First-principles data

With r²SCAN+rVV10, we obtain for C<sub>20</sub>H<sub>18</sub> [P-1, No. 2] an average C Bader charge of -0.03 e and an average H Bader charge of 0.04 e.
Calculations on AgRh(SO<sub>4</sub>)<sub>2</sub> [C2/m, No. 12] with r2SCAN yield a 46 component of the elastic stiffness tensor in Voigt notation of -5.3 GPa.